At the r2SCAN meta-GGA level, Ba₂AlGe (Amm2) shows a D(E_F) of 0.33 per eV per atom.
According to HSEsol, triclinic silver dimolybdate has an ε_s of 16.4. Experiment gives it a static permittivity of 13.3 (ceramic, microwave, sintered at 460 C).
At the r2SCAN0 level, NaAg₂AlF₆ (R-3) shows a V/N of 12.2 Å3/atom.
According to r2SCAN meta-GGA, YMgAgAl (F-43m) has an ε″ (interband, 0.5 eV) of 8.3, an ε″ (interband, 0.75 eV) of 11, an ε″ (interband, 1 eV) of 22, an ε″ (interband, 1.25 eV) of 29, an ε″ (interband, 1.5 eV) of 21 and an ε″ (interband, 2 eV) of 13.
At the r2SCAN meta-GGA level, the (110) surface of VPd (Pnma) (5.9 Å film) (remark: doubtful: the cells may be in different spin or electronic states, so their differences needn't come from the stated change) shows a vacuum work function of 4.24 eV.
According to r2SCAN meta-GGA, Cu₂AlS₃ (Imm2) has a shear elastic modulus of 30.5 GPa, an E of 81.9 GPa, a ν of 0.34, a crystallographic density D_x of 3.83 g/cc, a modulus of hydrostatic compression of 86.1 GPa and an elastic anisotropy index Aᵁ of 1.1.
According to r2SCAN meta-GGA, wurtz-stannite Ag₂MnSnS₄ has a B/G of 3.92, a speed of longitudinal sound waves of 4.06 km s⁻¹, a transverse wave speed c_T of 1.77 km s⁻¹, a mean sound speed of 2.00 km s⁻¹, a T_Debye of 208 K and a minimal lattice thermal conductivity (k_min) of 0.51 W m-1 K-1.
According to r2SCAN meta-GGA, MgPd₂Al (P4/mmm) has a size of the Pd NMR quadrupolar coupling C_Q of 18.3 MHz, a highest pure quadrupole resonance frequency of palladium of 5.49 MHz, a main component V_zz of the EFG tensor at Al of -0.29 ×10²¹ V/m², an electric field gradient asymmetry η at the aluminum nucleus of 0.00, a size of the Al NMR quadrupolar coupling C_Q of 1.04 MHz and a highest pure quadrupole resonance frequency of aluminum of 0.313 MHz.
At the r2SCAN+U level, GdCoTeO₆ (P-31c) shows an electron mass m* in the basal (ab) plane of 4.7 m0 and a m_e* along c of 7.7 m0.
At the r2SCAN meta-GGA level, Hf6MnZn5 (Immm) shows a main component V_zz of the EFG tensor at Mn of -0.80 ×10²¹ V/m², an electric field gradient asymmetry η at the manganese nucleus of 0.58, a size of the Mn NMR quadrupolar coupling C_Q of 6.39 MHz and a highest pure quadrupole resonance frequency of manganese of 1.81 MHz.
According to HSE06 hybrid DFT, MgCd4S2Se3 (R3m) has a computed minimum direct band gap of 1.829 eV.
At the r2SCAN meta-GGA level, the 237Np Mössbauer parameters of RbNaNpCl₅ (C2/c) shows a Np isomer shift relative to NpAl₂ of 30 mm/s.
At the r2SCAN meta-GGA level, RbMgBi (P4/nmm) (-2.25% biaxial strain in the (110) plane, other dimensions held) shows a lowest zone-centre optic mode frequency (negative when imaginary) of 54.22 cm^-1.
At the r2SCAN meta-GGA level, Ti₄Zn₂CN (P-3m1) shows a bulk modulus K of 142 GPa.
According to HSE06 hybrid DFT, a (11-20)-oriented PdNiF₂ surface (R-3m) (7.1 Å film) (remark: doubtful) has a conduction band minimum below the vacuum level of 4.05 eV.
At the r2SCAN meta-GGA level, HfMnRu₂ (Fm-3m) shows a density of states at the Fermi energy including spin-orbit interaction of 0.65 per eV per atom and a spin-orbit-corrected cohesive energy E_coh of 5.81 eV per atom.